Calculated properties

Formula, Space group, Method, Lowest Γ-point phonon frequency excluding acoustic modes (imaginary reported as negative) [cm⁻¹]
Bi2 O6 S1, C2/c, MACE-MPA-0+D3(BJ) (machine-learned potential), 62.95